{"formula": "Sc3Ga5", "sg": "Pnma, #62", "xc": "DFT (r2SCAN)", "states at the Fermi level per eV per atom of its element (Sc 3d)": 0.70, "states at the Fermi level per eV per atom of its element (Ga 4s)": 0.030, "states at the Fermi level per eV per atom of its element (Ga 4p)": 0.27}
{"formula": "CdBe2Se3", "sg": "Fdd2, #43", "case": "Cd vacancy defect (VCd)", "xc": "r2SCAN with HSE06 band edges", "remark": "further charges may be stable", "zero phonon line (electron capture at charge -1) [eV]": 2.12, "relaxation energy (electron capture at charge -1) [eV]": 0.38, "mean phonon energy (electron capture at charge -1) [meV]": 50, "lower bound on the Huang Rhys factor (electron capture at charge -1)": 7.6, "classical barrier to nonradiative capture (electron capture at charge -1) [eV]": 1.97, "emission peak if radiative (electron capture at charge -1) [eV]": 1.74}
{"formula": "TaPtAl", "sg": "F-43m, #216", "xc": "DFT (r2SCAN)", "shear modulus [GPa]": 88.2, "Young's modulus [GPa]": 229, "Poisson ratio": 0.30, "density [g/cm³]": 12.2, "hydrostatic bulk modulus [GPa]": 190, "universal anisotropy index": 0.26}
{"formula": "Sc2RuAl3", "sg": "P63/mmc", "xc": "DFT (r2SCAN)", "bulk modulus [GPa]": 119}